intermetallic V2Pd4Au3 (C2/m, monoclinic)
functional: DFT (r2SCAN)
remark: metallic, and in good metals electrons carry most of the heat
B/G: 2.90
v_l: 4.25 km/s
transverse sound velocity: 2.06 km/s
average sound velocity: 2.32 km/s
Debye temperature (Θ_D): 276 K
minimum lattice thermal conductivity: 0.75 W/(m·K)

RbVF4·2H2O (C2/c, monoclinic)
functional: r2SCAN+U
B/G: 2.32
v_l: 3.66 km/s
transverse sound velocity: 1.91 km/s
average sound velocity: 2.14 km/s
Debye temperature (Θ_D): 281 K
minimum lattice thermal conductivity: 0.81 W/(m·K)

intermetallic TaCoAu (Cmcm, orthorhombic)
functional: DFT (r2SCAN)
remark: metallic, and in good metals electrons carry most of the heat
B/G: 2.63
v_l: 4.29 km/s
transverse sound velocity: 2.16 km/s
average sound velocity: 2.42 km/s
Debye temperature (Θ_D): 290 K
minimum lattice thermal conductivity: 0.78 W/(m·K)

PtGeTe (Pca21, orthorhombic)
functional: DFT (r2SCAN)
B/G: 1.65
v_l: 4.53 km/s
transverse sound velocity: 2.62 km/s
average sound velocity: 2.91 km/s
Debye temperature (Θ_D): 315 K
minimum lattice thermal conductivity: 0.72 W/(m·K)

K2ScP2S7 (P-1)
functional: r2SCAN+rVV10
B/G: 2.18
v_l: 4.16 km/s
transverse sound velocity: 2.22 km/s
average sound velocity: 2.48 km/s
Debye temperature (Θ_D): 254 K
minimum lattice thermal conductivity: 0.57 W/(m·K)

zirconium manganese silicide (ZrMnSi2) (Immm, orthorhombic)
functional: DFT (r2SCAN)
remark: metallic, and in good metals electrons carry most of the heat
B/G: 1.20
v_l: 7.06 km/s
transverse sound velocity: 4.43 km/s
average sound velocity: 4.88 km/s
Debye temperature (Θ_D): 591 K
minimum lattice thermal conductivity: 1.5 W/(m·K)

CdInPSe (R3m)
functional: r2SCAN+rVV10
B/G: 2.63
v_l: 4.23 km/s
transverse sound velocity: 2.12 km/s
average sound velocity: 2.38 km/s
Debye temperature (Θ_D): 237 K
minimum lattice thermal conductivity: 0.53 W/(m·K)

intermetallic Y2PtAu3Ga4 (P-4m2, tetragonal)
functional: DFT (r2SCAN)
remark: metallic, and in good metals electrons carry most of the heat
B/G: 4.39
v_l: 3.73 km/s
transverse sound velocity: 1.56 km/s
average sound velocity: 1.76 km/s
Debye temperature (Θ_D): 196 K
minimum lattice thermal conductivity: 0.53 W/(m·K)

HgCuAgSiS4 (I-4, tetragonal)
functional: DFT (r2SCAN)
B/G: 3.22
v_l: 4.38 km/s
transverse sound velocity: 2.05 km/s
average sound velocity: 2.31 km/s
Debye temperature (Θ_D): 250 K
minimum lattice thermal conductivity: 0.63 W/(m·K)

intermetallic CaRh2Zn4 (P42/mnm, tetragonal)
functional: DFT (r2SCAN)
remark: metallic, and in good metals electrons carry most of the heat
B/G: 4.25
v_l: 4.28 km/s
transverse sound velocity: 1.81 km/s
average sound velocity: 2.05 km/s
Debye temperature (Θ_D): 240 K
minimum lattice thermal conductivity: 0.68 W/(m·K)

Mn3Fe2Ge3O12 (Ia-3d)
functional: r2SCAN+U
B/G: 2.49
v_l: 6.58 km/s
transverse sound velocity: 3.36 km/s
average sound velocity: 3.77 km/s
Debye temperature (Θ_D): 503 K
minimum lattice thermal conductivity: 1.5 W/(m·K)

Ho2O3 (P-3m1)
functional: DFT (r2SCAN)
B/G: 2.92
v_l: 4.97 km/s
transverse sound velocity: 2.41 km/s
average sound velocity: 2.71 km/s
Debye temperature (Θ_D): 341 K
minimum lattice thermal conductivity: 0.98 W/(m·K)
observed: Ho2O3 (Mn2O3 type, Ia-3): longitudinal speed of sound 5.139 km/s (polycrystal, 298 K, resonance), transverse speed of sound 2.793 km/s (polycrystal, 298 K, resonance), Debye temperature 376.9 K (polycrystal, 298 K, from elastic constants)

Zr3AuAl3 (Cmcm)
functional: DFT (r2SCAN)
remark: metallic, and in good metals electrons carry most of the heat
B/G: 1.95
v_l: 5.47 km/s
transverse sound velocity: 3.02 km/s
average sound velocity: 3.37 km/s
Debye temperature (Θ_D): 374 K
minimum lattice thermal conductivity: 0.89 W/(m·K)

SrIr2P2 (C2/c)
functional: DFT (r2SCAN)
remark: metallic, and in good metals electrons carry most of the heat
B/G: 3.59
v_l: 4.68 km/s
transverse sound velocity: 2.11 km/s
average sound velocity: 2.38 km/s
Debye temperature (Θ_D): 264 K
minimum lattice thermal conductivity: 0.69 W/(m·K)

C14H19N3 (P21, monoclinic)
functional: r2SCAN+rVV10
B/G: 2.54
v_l: 3.75 km/s
transverse sound velocity: 1.91 km/s
average sound velocity: 2.14 km/s
Debye temperature (Θ_D): 312 K
minimum lattice thermal conductivity: 1.0 W/(m·K)

SrB4Se7 (Pmn21, orthorhombic)
functional: DFT (r2SCAN)
B/G: 1.35
v_l: 4.74 km/s
transverse sound velocity: 2.89 km/s
average sound velocity: 3.19 km/s
Debye temperature (Θ_D): 354 K
minimum lattice thermal conductivity: 0.81 W/(m·K)